{"formula": "h-BN", "sg": "P63/mmc", "case": "B on N's site next to B on N's site", "xc": "hybrid DFT (HSE06)", "remark": "shallow levels aren't counted", "maximum stable defect charge q [e]": 1, "lowest stable charge state [e]": -2}
{"formula": "alpha-SnO", "case": "tin divacancy", "xc": "hybrid DFT (HSE06)", "remark": "the host may rearrange around v_Sn–v_Sn(-2); shallow levels aren't counted", "maximum stable defect charge q [e]": -2}
{"formula": "bixbyite In₂O₃", "sg": "Ia-3, no. 206", "case": "pair made of a Ge atom occupying an In lattice site and a Mg atom occupying an In lattice site", "xc": "hybrid DFT (HSE06)", "remark": "shallow levels aren't counted", "maximum stable defect charge q [e]": 1, "lowest stable charge state [e]": 0}
{"formula": "periclase (MgO)", "case": "pair made of a Sc atom occupying a Mg lattice site and an O vacancy", "xc": "hybrid DFT (HSE06)", "remark": "shallow levels aren't counted", "maximum stable defect charge q [e]": 3, "lowest stable charge state [e]": 0}
{"formula": "4H-SiC", "sg": "P63mc", "case": "F on C's site next to Sc on Si's site", "xc": "hybrid DFT (HSE06)", "remark": "shallow levels aren't counted", "maximum stable defect charge q [e]": 2, "lowest stable charge state [e]": -1}
{"formula": "α-Al₂O₃", "case": "pair made of a Ca atom occupying an Al lattice site and a Ti atom occupying an Al lattice site", "xc": "hybrid DFT (HSE06)", "remark": "shallow levels aren't counted", "maximum stable defect charge q [e]": 2, "lowest stable charge state [e]": -2}
{"formula": "ferroelectric orthorhombic HfO₂", "case": "Y atom occupying a Hf lattice site", "xc": "hybrid DFT (HSE06)", "remark": "the host may rearrange around Y_Hf(+1); shallow levels aren't counted", "maximum stable defect charge q [e]": 1}